Computed values

Hf3Ni8Ga (R3m) was studied in DFT (r2SCAN), where its occupation n_4p per Ga atom equals 2.6 and its gallium 4p band centre (filled states only, Fermi level at zero) equals -3.94 eV. Within DFT (r2SCAN), Ti5Sn3Se (P63/mcm) is found to have an occupation n_3d per Ti atom of 3.0, a titanium 3d band centre (filled states only, Fermi level at zero) of -1.66 eV, an occupation n_5s per Sn atom of 1.4, a tin 5s band centre (filled states only, Fermi level at zero) of -8.06 eV, an occupation n_5p per Sn atom of 3.1 and a tin 5p band centre (filled states only, Fermi level at zero) of -2.97 eV. CrPaSiO6 (P-31c) was studied in r2SCAN+U, where its occupation n_3p per Si atom equals 0.8, its occupied Si 3p band centre relative to the VBM equals -5.44 eV, its occupation n_2p per O atom equals 4.8 and its occupied O 2p band centre relative to the VBM equals -3.11 eV. Within r2SCAN+U, NaIn2VF6 (R-3m) is found to have an occupation n_5s per In atom of 1.8, an occupied In 5s band centre relative to the VBM of -1.93 eV, an occupation n_5p per In atom of 0.4, an occupied In 5p band centre relative to the VBM of -4.70 eV, an occupation n_3d per V atom of 2.9 and an occupied V 3d band centre relative to the VBM of -2.44 eV. Within r2SCAN+U, La2AlCrO6 (C2/m) is found to have an occupation n_5d per La atom of 1.1, an occupied La 5d band centre relative to the VBM of -3.55 eV, an occupation n_4f per La atom of 0.2, an occupied La 4f band centre relative to the VBM of -2.62 eV, an occupation n_3p per Al atom of 0.6 and an occupied Al 3p band centre relative to the VBM of -4.79 eV. Hf3NiRu2 (P4/mmm) was studied in DFT (r2SCAN), where its occupation n_5d per Hf atom equals 3.0, its hafnium 5d band centre (filled states only, Fermi level at zero) equals -2.95 eV, its occupation n_3d per Ni atom equals 8.7, its nickel 3d band centre (filled states only, Fermi level at zero) equals -2.64 eV, its occupation n_4d per Ru atom equals 7.4 and its ruthenium 4d band centre (filled states only, Fermi level at zero) equals -2.93 eV. Within DFT (r2SCAN), Mg2Ga2Al3 (Cmmm) is found to have an occupation n_4s per Ga atom of 1.3, a gallium 4s band centre (filled states only, Fermi level at zero) of -6.33 eV, an occupation n_4p per Ga atom of 2.5, a gallium 4p band centre (filled states only, Fermi level at zero) of -3.63 eV, an occupation n_3p per Al atom of 2.3 and an aluminum 3p band centre (filled states only, Fermi level at zero) of -3.94 eV. MnPt4Zn3 (I4/mmm) was studied in DFT (r2SCAN), where its occupation n_3d per Mn atom equals 5.5, its manganese 3d band centre (filled states only, Fermi level at zero) equals -3.17 eV, its occupation n_5d per Pt atom equals 9.3, its platinum 5d band centre (filled states only, Fermi level at zero) equals -3.47 eV, its occupation n_3d per Zn atom equals 10 and its zinc 3d band centre (filled states only, Fermi level at zero) equals -7.43 eV. KLiPbF6 (P-31c) was studied in DFT (r2SCAN), where its occupation n_2p per F atom equals 5.6 and its occupied F 2p band centre relative to the VBM equals -0.79 eV. SnGe2Si (I-42d) was studied in DFT (r2SCAN), where its occupation n_4p per Ge atom equals 2.8, its occupied Ge 4p band centre relative to the VBM equals -3.47 eV, its occupation n_3p per Si atom equals 2.6 and its occupied Si 3p band centre relative to the VBM equals -4.06 eV. Within r2SCAN+U, FeInCrF6 (C2) is found to have an occupation n_3d per Cr atom of 3.9, an occupied Cr 3d band centre relative to the VBM of -3.45 eV, an occupation n_2p per F atom of 5.6 and an occupied F 2p band centre relative to the VBM of -5.23 eV. Sc6CuIn5 (Cmmm) was studied in DFT (r2SCAN), where its occupation n_5p per In atom equals 2.5 and its indium 5p band centre (filled states only, Fermi level at zero) equals -2.43 eV. Within DFT (r2SCAN), Ti4ZnBi (Cmmm) is found to have an occupation n_3d per Ti atom of 3.0, a titanium 3d band centre (filled states only, Fermi level at zero) of -1.30 eV, an occupation n_3d per Zn atom of 9.9, a zinc 3d band centre (filled states only, Fermi level at zero) of -7.22 eV, an occupation n_6s per Bi atom of 1.6 and a bismuth 6s band centre (filled states only, Fermi level at zero) of -12.21 eV. CsCuCrTeSe2 (P2_1/m) was studied in r2SCAN+rVV10, where its occupation n_5s per Te atom equals 1.8, its tellurium 5s band centre (filled states only, Fermi level at zero) equals -11.41 eV, its occupation n_5p per Te atom equals 4.6, its tellurium 5p band centre (filled states only, Fermi level at zero) equals -2.86 eV, its occupation n_4p per Se atom equals 4.8 and its selenium 4p band centre (filled states only, Fermi level at zero) equals -2.61 eV. Ca2GeSe4 (Pnma) was studied in r2SCAN+rVV10, where its occupation n_4s per Ge atom equals 1.3, its occupied Ge 4s band centre relative to the VBM equals -9.10 eV, its occupation n_4p per Ge atom equals 2.2, its occupation n_4p per Se atom equals 4.9 and its occupied Se 4p band centre relative to the VBM equals -1.49 eV. MnFeNb4O12 (P2_1) was studied in r2SCAN+U, where its occupation n_3d per Mn atom equals 5.1, its occupied Mn 3d band centre relative to the VBM equals -2.70 eV, its occupation n_3d per Fe atom equals 6.1, its occupied Fe 3d band centre relative to the VBM equals -3.38 eV, its occupation n_4d per Nb atom equals 2.5 and its occupied Nb 4d band centre relative to the VBM equals -5.34 eV. BaMgAu2Al (I-4m2) was studied in DFT (r2SCAN), where its occupation n_5p per Ba atom equals 6.0, its barium 5p band centre (filled states only, Fermi level at zero) equals -13.74 eV, its occupation n_5d per Au atom equals 9.7, its gold 5d band centre (filled states only, Fermi level at zero) equals -5.05 eV, its occupation n_3p per Al atom equals 2.8 and its aluminum 3p band centre (filled states only, Fermi level at zero) equals -2.88 eV. Within DFT (r2SCAN), GaAl3N4 (Pmn2_1) is found to have an occupation n_4s per Ga atom of 0.7, an occupied Ga 4s band centre relative to the VBM of -6.82 eV, an occupation n_4p per Ga atom of 1.0, an occupied Ga 4p band centre relative to the VBM of -2.87 eV, an occupation n_3p per Al atom of 0.8 and an occupied Al 3p band centre relative to the VBM of -3.00 eV. Au4In3Sn3 (Cm) was studied in DFT (r2SCAN), where its occupation n_5s per Sn atom equals 1.6, its tin 5s band centre (filled states only, Fermi level at zero) equals -7.00 eV, its occupation n_5p per Sn atom equals 2.6 and its tin 5p band centre (filled states only, Fermi level at zero) equals -3.42 eV. Within r2SCAN+U, BaFe(AsO4)2 (C2/m) is found to have an occupation n_4p per As atom of 1.2, an occupied As 4p band centre relative to the VBM of -4.48 eV, an occupation n_2p per O atom of 5.0 and an occupied O 2p band centre relative to the VBM of -2.31 eV. Within DFT (r2SCAN), BaAg2Hg2O4 (P4/nbm) is found to have an occupation n_2p per O atom of 5.1 and an occupied O 2p band centre relative to the VBM of -2.50 eV. Ti2Mn3Co (R-3m) was studied in DFT (r2SCAN), where its occupation n_3d per Ti atom equals 2.9, its titanium 3d band centre (filled states only, Fermi level at zero) equals -1.64 eV, its occupation n_3d per Mn atom equals 5.8, its manganese 3d band centre (filled states only, Fermi level at zero) equals -2.26 eV, its occupation n_3d per Co atom equals 7.8 and its cobalt 3d band centre (filled states only, Fermi level at zero) equals -2.24 eV. Within DFT (r2SCAN), MgAg3Ga7 (P3m1) is found to have an occupation n_4d per Ag atom of 9.8, a silver 4d band centre (filled states only, Fermi level at zero) of -5.31 eV, an occupation n_4s per Ga atom of 1.3, a gallium 4s band centre (filled states only, Fermi level at zero) of -5.65 eV, an occupation n_4p per Ga atom of 2.1 and a gallium 4p band centre (filled states only, Fermi level at zero) of -3.83 eV. VRu2Ir (P1) was studied in DFT (r2SCAN), where its occupation n_3d per V atom equals 3.8, its vanadium 3d band centre (filled states only, Fermi level at zero) equals -2.12 eV, its occupation n_4d per Ru atom equals 7.2, its ruthenium 4d band centre (filled states only, Fermi level at zero) equals -2.99 eV, its occupation n_5d per Ir atom equals 7.8 and its iridium 5d band centre (filled states only, Fermi level at zero) equals -3.86 eV. Within DFT (r2SCAN), LaHfAuAs3 (P2_1/m) is found to have an occupation n_4s per As atom of 1.6, an arsenic 4s band centre (filled states only, Fermi level at zero) of -10.57 eV, an occupation n_4p per As atom of 3.7 and an arsenic 4p band centre (filled states only, Fermi level at zero) of -2.39 eV. Within DFT (r2SCAN), FrTaN2 (I-42d) is found to have an occupation n_5d per Ta atom of 2.9, an occupied Ta 5d band centre relative to the VBM of -3.11 eV, an occupation n_2p per N atom of 4.2 and an occupied N 2p band centre relative to the VBM of -2.26 eV. SrCa2ZnN (P4/mmm) was studied in r2SCAN+rVV10, where its occupation n_3d per Zn atom equals 10, its zinc 3d band centre (filled states only, Fermi level at zero) equals -7.13 eV, its occupation n_2p per N atom equals 4.9 and its nitrogen 2p band centre (filled states only, Fermi level at zero) equals -1.91 eV. Within DFT (r2SCAN), Hf4FeBi2 (I4/mcm) is found to have an occupation n_6p per Bi atom of 3.6 and a bismuth 6p band centre (filled states only, Fermi level at zero) of -3.15 eV. Within DFT (r2SCAN), Hf3CoBi (P2_1/m) is found to have an occupation n_5d per Hf atom of 3.1, a hafnium 5d band centre (filled states only, Fermi level at zero) of -2.02 eV, an occupation n_3d per Co atom of 7.9, a cobalt 3d band centre (filled states only, Fermi level at zero) of -2.14 eV, an occupation n_6s per Bi atom of 1.6 and a bismuth 6s band centre (filled states only, Fermi level at zero) of -11.79 eV. RaGa2As2O7 (R32) was studied in DFT (r2SCAN), where its occupation n_4s per Ga atom equals 0.5, its occupied Ga 4s band centre relative to the VBM equals -6.06 eV, its occupation n_4p per Ga atom equals 0.8, its occupied Ga 4p band centre relative to the VBM equals -3.58 eV, its occupation n_4s per As atom equals 1.3 and its occupied As 4s band centre relative to the VBM equals -6.53 eV. Mg5Pt6Ga (Immm) was studied in DFT (r2SCAN), where its occupation n_5d per Pt atom equals 9.3, its platinum 5d band centre (filled states only, Fermi level at zero) equals -3.52 eV, its occupation n_4s per Ga atom equals 1.3, its gallium 4s band centre (filled states only, Fermi level at zero) equals -7.47 eV, its occupation n_4p per Ga atom equals 2.6 and its gallium 4p band centre (filled states only, Fermi level at zero) equals -4.45 eV. Zr4O (Cmce) was studied in DFT (r2SCAN), where its occupation n_4d per Zr atom equals 2.9, its zirconium 4d band centre (filled states only, Fermi level at zero) equals -1.55 eV, its occupation n_2p per O atom equals 4.8 and its oxygen 2p band centre (filled states only, Fermi level at zero) equals -7.08 eV.